{"formula": "chalcopyrite MgGeSb2", "xc": "r2SCAN+rVV10 shifted to the HSE06 gap", "refractive index extrapolated to infinite wavelength": 3.55, "ε_inf": 12.6, "optical constant n at 589 nm": 3.53, "static electronic birefringence": 0.093, "optical anisotropy Δn (589 nm)": 0.537, "absorption threshold for vertical transitions at α = 1 μm⁻¹ [eV]": 1.20}
{"formula": "Mn3TiSb2(PO4)6", "sg": "P1", "xc": "r2SCAN+U shifted to the HSE06 gap", "refractive index extrapolated to infinite wavelength": 1.87, "ε_inf": 3.50, "optical constant n at 589 nm": 2.12, "static electronic birefringence": 0.120, "optical anisotropy Δn (589 nm)": 0.556, "absorption threshold for vertical transitions at α = 1 μm⁻¹ [eV]": 2.26}
{"formula": "CsCu2F7", "sg": "C2/c", "xc": "r2SCAN shifted to the HSE06 gap", "refractive index extrapolated to infinite wavelength": 1.70, "ε_inf": 2.87, "optical constant n at 589 nm": 1.76, "static electronic birefringence": 0.188, "optical anisotropy Δn (589 nm)": 0.201, "reciprocal dispersive power": 13}
{"formula": "Tl2BaFe3F12", "sg": "C2/m", "xc": "r2SCAN+U shifted to the HSE06 gap", "refractive index extrapolated to infinite wavelength": 1.71, "ε_inf": 2.93, "optical constant n at 589 nm": 1.68, "static electronic birefringence": 0.134, "optical anisotropy Δn (589 nm)": 0.111, "absorption threshold for vertical transitions at α = 1 μm⁻¹ [eV]": 1.22}
{"formula": "Ba2YWO6", "sg": "C2/m", "xc": "r2SCAN+U shifted to the HSE06 gap", "refractive index extrapolated to infinite wavelength": 2.17, "ε_inf": 4.72, "optical constant n at 589 nm": 2.30, "static electronic birefringence": 0.009, "optical anisotropy Δn (589 nm)": 0.083, "absorption threshold for vertical transitions at α = 1 μm⁻¹ [eV]": 2.61}
{"formula": "ZnInAlTe2Se2", "sg": "P1", "xc": "r2SCAN+rVV10 shifted to the HSE06 gap", "refractive index extrapolated to infinite wavelength": 2.70, "ε_inf": 7.31, "optical constant n at 589 nm": 3.06, "static electronic birefringence": 0.063, "optical anisotropy Δn (589 nm)": 0.194, "absorption threshold for vertical transitions at α = 1 μm⁻¹ [eV]": 2.25}
{"formula": "parahopeite (Zn3(PO4)2·4H2O)", "xc": "r2SCAN shifted to the HSE06 gap", "refractive index extrapolated to infinite wavelength": 1.61, "ε_inf": 2.58, "optical constant n at 589 nm": 1.62, "static electronic birefringence": 0.037, "optical anisotropy Δn (589 nm)": 0.037, "reciprocal dispersive power": 75, "measured": "refractive index 1.625 (parahopeite, single crystal, at 589 nm); Zn3(PO4)2(H2O)4 (hopeite, Pnma): size of the birefringence 0.008 (single crystal, at 589 nm)"}
{"formula": "C13H12Cl2N4OPb", "sg": "P-1", "xc": "r2SCAN+rVV10 shifted to the HSE06 gap", "refractive index extrapolated to infinite wavelength": 1.91, "ε_inf": 3.63, "optical constant n at 589 nm": 1.99, "static electronic birefringence": 0.437, "optical anisotropy Δn (589 nm)": 0.538, "reciprocal dispersive power": 13}
{"formula": "Li2PtBr6", "sg": "P-31m", "xc": "r2SCAN+rVV10 shifted to the HSE06 gap", "refractive index extrapolated to infinite wavelength": 2.18, "ε_inf": 4.75, "optical constant n at 589 nm": 2.35, "static electronic birefringence": 0.082, "optical anisotropy Δn (589 nm)": 0.126, "reciprocal dispersive power": 7.0}
{"formula": "CaNiF5", "sg": "C2/c", "xc": "r2SCAN+U shifted to the HSE06 gap", "refractive index extrapolated to infinite wavelength": 1.55, "ε_inf": 2.41, "optical constant n at 589 nm": 1.58, "static electronic birefringence": 0.109, "optical anisotropy Δn (589 nm)": 0.119, "reciprocal dispersive power": 28}
{"formula": "NaHg(SO4)F", "sg": "C2/c", "xc": "r2SCAN shifted to the HSE06 gap", "refractive index extrapolated to infinite wavelength": 1.66, "ε_inf": 2.77, "optical constant n at 589 nm": 1.69, "static electronic birefringence": 0.067, "optical anisotropy Δn (589 nm)": 0.075, "reciprocal dispersive power": 40}
{"formula": "SrZrSi3O9", "sg": "P-6c2", "xc": "r2SCAN shifted to the HSE06 gap", "refractive index extrapolated to infinite wavelength": 1.66, "ε_inf": 2.74, "optical constant n at 589 nm": 1.67, "static electronic birefringence": 0.004, "optical anisotropy Δn (589 nm)": 0.005, "reciprocal dispersive power": 60}
{"formula": "AgIn5Se8", "sg": "P-42m", "xc": "r2SCAN+rVV10 shifted to the HSE06 gap", "refractive index extrapolated to infinite wavelength": 2.67, "ε_inf": 7.14, "optical constant n at 589 nm": 2.90, "static electronic birefringence": 0.034, "optical anisotropy Δn (589 nm)": 0.134, "absorption threshold for vertical transitions at α = 1 μm⁻¹ [eV]": 1.30}
{"formula": "SiN2", "sg": "Pa-3", "xc": "r2SCAN shifted to the HSE06 gap", "refractive index extrapolated to infinite wavelength": 2.21, "ε_inf": 4.86, "optical constant n at 589 nm": 2.23, "reciprocal dispersive power": 65, "absorption threshold for vertical transitions at α = 1 μm⁻¹ [eV]": 7.55, "calculated optical absorption onset relative to Eg [eV]": 0.81}
{"formula": "Rb3AsO3S", "sg": "P21/m", "xc": "r2SCAN shifted to the HSE06 gap", "refractive index extrapolated to infinite wavelength": 1.71, "ε_inf": 2.94, "optical constant n at 589 nm": 1.74, "static electronic birefringence": 0.094, "optical anisotropy Δn (589 nm)": 0.107, "reciprocal dispersive power": 35}
{"formula": "FrLiMgSe2", "sg": "I-4m2", "xc": "r2SCAN+rVV10 shifted to the HSE06 gap", "refractive index extrapolated to infinite wavelength": 2.08, "ε_inf": 4.31, "optical constant n at 589 nm": 2.16, "static electronic birefringence": 0.012, "optical anisotropy Δn (589 nm)": 0.013, "reciprocal dispersive power": 18}